DFT results

With r2SCAN+rVV10, we obtain for iron oxybromide (FeOBr) (Pmmn, #59) a volumetric mass density of 4.73 g/cc, a decomposition energy (negative if stable) of 18 meV per atom and a cohesive energy E_c of 4.33 eV/atom.
Calculations on BeAlB2 (P6mm, #183) with r²SCAN yield a volumetric mass density of 2.41 g/cc, a cohesive energy E_c of 4.82 eV/atom and a total density of states (TDOS) at E_F of 0.157 per eV per atom.
As measured, Hg3Te2I2 (phase not stated) has a density of 7.08 g/cm³ (powder). With r²SCAN, we obtain for Hg3Te2I2 (C2, #5) a volumetric mass density of 7.01 g/cc, a decomposition energy (negative if stable) of -49 meV per atom and a cohesive energy E_c of 1.52 eV/atom.
Calculations on Sr2CrWO6 (I4/m) with r2SCAN+U yield a volumetric mass density of 6.61 g/cc.
With GGA-PBEsol, we obtain for HfTi2C3 (P-3m1, #164) a volumetric mass density of 8.035 g/cc, an average distance from each atom to its closest neighbor of 2.190 Å, a lattice constant a of 3.120 Å, a c-axis lattice parameter of 7.605 Å and an average distance from the Hf site to its 6 nearest neighbors of 2.257 Å.
With r²SCAN, we obtain for SmPd2Ge (Pnma, #62) a volumetric mass density of 9.63 g/cc, a decomposition energy (negative if stable) of -15 meV per atom and a total density of states (TDOS) at E_F of 0.37 per eV per atom.
Calculations on Nb2Ru3Si2 (R3m, #160) with r²SCAN yield a volumetric mass density of 8.44 g/cc and a cohesive energy E_c of 6.47 eV/atom.
With r²SCAN, we obtain for NaMg2Sn2 (P-3m1, #164) a volumetric mass density of 3.78 g/cc, a cohesive energy E_c of 2.27 eV/atom and a total density of states (TDOS) at E_F of 0.482 per eV per atom.
Calculations on ZrMoNb2N4 (P-6m2) with GGA-PBEsol yield a volumetric mass density of 8.427 g/cc, an average distance from each atom to its closest neighbor of 2.177 Å, a lattice constant a of 2.984 Å, a c-axis lattice parameter of 10.97 Å and an average distance from the Mo site to its 6 nearest neighbors of 2.170 Å.
With r²SCAN, we obtain for LiBeB2N3 (Cm, #8) a volumetric mass density of 1.99 g/cc and a cohesive energy E_c of 5.79 eV/atom.
Calculations on Cs10Cu2Te2Se5 (P-3m1, #164) with GGA-PBE yield a volumetric mass density of 3.50 g/cc, a decomposition energy (negative if stable) of 34 meV per atom and a cohesive energy E_c of 2.60 eV/atom.
Calculations on Be2SeS (P-4m2) (1 + 1 superlattice) with GGA-PBEsol yield a volumetric mass density of 3.454 g/cc, an average distance from each atom to its closest neighbor of 2.140 Å, a lattice constant a of 3.528 Å, a c-axis lattice parameter of 4.985 Å, an average bond length from Se to its 4 closest atoms of 2.201 Å and an average bond length from S to its 4 closest atoms of 2.120 Å.
Calculations on Rb2Cu2ZrS4 (C2/m, #12) with r²SCAN yield a volumetric mass density of 4.35 g/cc and a cohesive energy E_c of 4.26 eV/atom.
Calculations on MgCu2Si2 (I4/mmm, #139) with r²SCAN yield a volumetric mass density of 4.64 g/cc, a cohesive energy E_c of 3.85 eV/atom and a total density of states (TDOS) at E_F of 0.32 per eV per atom.
With r2SCAN+rVV10, we obtain for Sr3Zr2O7 (I4/mmm, #139) a volumetric mass density of 5.20 g/cc, a decomposition energy (negative if stable) of 41 meV per atom and a cohesive energy E_c of 6.66 eV/atom.
With r2SCAN+rVV10, we obtain for Lu3In3SnTe7 (R3) a volumetric mass density of 6.99 g/cc, a decomposition energy (negative if stable) of 86 meV per atom and a cohesive energy E_c of 3.95 eV/atom.